Calculated properties

| Compound | Space group | System | Functional | Remark | Result |
|---|---|---|---|---|---|
| AlIr4Sn3Y2 | P-4m2, #115 | - | DFT (r2SCAN) | - | mean interband ε″ (800–2500 nm) 31 |
| Al5CaCu6 | Fddd, #70 | - | DFT (r2SCAN) | - | atomic volume 14.4 Å3/atom |
| Co5Se8 | F-43m, #216 | - | DFT (r2SCAN) | - | rigidity modulus 32.2 GPa; elastic modulus 83.6 GPa; negative ratio of transverse to axial strain 0.30; D_calc 6.37 g/cc; bulk modulus (K) 69.7 GPa; A^U 0.02 |
| CuHf2IrSn2 | I-42d, #122 | temperature: 300 | derived from AMSET without the carriers' screening of phonons (r²SCAN's bands fitted to HSE06's, with spin-orbit coupling), and from the phonons' Boltzmann equation (r²SCAN) | - | figure of merit zT at 600 K and optimal electron doping, with κ_l scaled from its 300 K value 0.39 |
| RhSn8Y4 | Pmm2, #25 | - | DFT (r2SCAN) | - | volume-normalised absorption cross-section of a small spherical particle in water over 400–700 nm 15 μm²/μm³; volume-normalised absorption cross-section of a small spherical particle in water over 700–1350 nm 6.2 μm²/μm³ |
| CoPS | Pbca | - | HSE06+SOC | - | Seebeck coefficient along a at zero doping and T = 900 K 449 μV/K; intrinsic Seebeck coefficient along the b axis at 900 K 618 μV/K; intrinsic Seebeck coefficient along the c axis at 900 K 442 μV/K |
| MoO3 | Pnma, #62 | p-type carriers | HSE06+SOC | - | peak τ-scaled power factor σS²/τ at 300 K 30 ×10¹⁰ W/(m K² s); peak τ-scaled power factor σS²/τ at 600 K 57 ×10¹⁰ W/(m K² s); peak τ-scaled power factor σS²/τ at 900 K 76 ×10¹⁰ W/(m K² s) |
| Al4B2CoO10 | P21/c, #14 | 600 K | r²SCAN+U | - | single-grain lattice thermal conductivity κ_l (a axis, 100 nm grain) 4.6 W/mK; phonon thermal conductivity in the b direction inside one 100 nm grain 5.8 W/mK; κ_L along c in a single 100 nm grain 4.6 W/mK |
| RuAl(110)/ZrO2(111) (baddeleyite structure) | - | - | r²SCAN+rVV10 with HSE06 band edges | - | φ_Bn 1.66 eV |
| AlGaTe3 | Cc, #9 | (010) surface plane, top layer AlTe2, then Te, from the bulk band edges | hybrid DFT (HSE06) | - | conduction band minimum below the vacuum level 3.90 eV |
| MgAgCl3 | P-31m | +1.2% biaxial strain in the (11-20) plane | DFT (PBEsol) | - | E(ε) − E(0) 0.757 meV atom⁻¹; mean in-plane stress (negative in compression) 0.436 GPa |
| CaLa3Ru | Pmmm, #47 | - | DFT (r2SCAN) | - | atomic volume 37.0 Å3/atom |
| C2/c Ta2O5(100)/P63/mmc WS2(0001) heterostructure | - | - | r²SCAN+rVV10 with HSE06 band edges | - | E_v(Ta2O5) - E_v(WS2) -3.28 eV; E_c(Ta2O5) - E_c(WS2) -0.10 eV |
| AgCr4InSe8 | F-43m, #216 | 600 K | DFT (r2SCAN) | - | third-order force as a percentage of the second-order force for classical thermal displacements 25; percent of heat-carrying phonon scattering due to four-phonon processes 13; coherence contribution to lattice thermal conductivity in percent 8 |
| Fe2PdSn | I4/mmm, #139 | - | DFT (r2SCAN) | - | magnetic moment 1.42 μB/atom |
| La2Pt3Zn3 | Amm2 | - | MACE-MPA-0 (machine-learned potential) | without LO-TO splitting | highest optical phonon frequency at Γ 156 cm^-1 |
| C12H11Br2NO2 | P-1, #2 | - | hybrid DFT (HSE06) | - | calculated electronic band gap 2.86 eV |
| olivine-type GeMg2Se4 | - | Sb dopant on a Ge site | DD-RSH-CAM | - | (+/0) thermodynamic transition level above the valence band edge 1.94 eV; (+/0) thermodynamic transition level below the conduction band edge 0.99 eV; (0/−) thermodynamic transition level above the valence band edge 2.11 eV; (0/−) thermodynamic transition level below the conduction band edge 0.81 eV |
| ClLi4N | R-3m, #166 | - | DFT (r2SCAN) | - | bulk elastic modulus 43 GPa |
| Na2BaAl4Si4O16 | Iba2 | - | DFT (r2SCAN) | - | constant-volume specific heat capacity at 298 K 0.670 kJ/(kg K) |
| melt-quenched amorphous Y2O3 | - | interstitial H, average over sites | hybrid DFT (HSE06) | this method failed its lab check; a learned potential made the glass | effective U for charge state 0 -2.56 eV |
| TiMn2C2 | R-3m | - | DFT (r2SCAN) | - | D_calc 5.91 g/cc; cohesive energy (E_coh) 5.67 eV per atom; density of states at the Fermi energy 0.339 per eV per atom |
| P-4m2 HgCdTe2(001) [zincblende (100)]/F-43m InSb(100) heterostructure | - | - | r²SCAN+rVV10 with HSE06 band edges | - | E_v(HgCdTe2) - E_v(InSb) -0.510 eV; E_c(HgCdTe2) - E_c(InSb) -0.167 eV |
| IrMgTb4 | F-43m, #216 | - | DFT (r2SCAN) | - | reflectance (λ = 450 nm) 57 %; reflectance (λ = 550 nm) 56 %; reflectance (λ = 633 nm) 53 %; reflectance (λ = 650 nm) 54 % |